Simulation summary

[r2SCAN meta-GGA] Zr₆MnGe₂ (P6̄2m): d ln M/d ln V = 1.67, incompressibility K = 108 GPa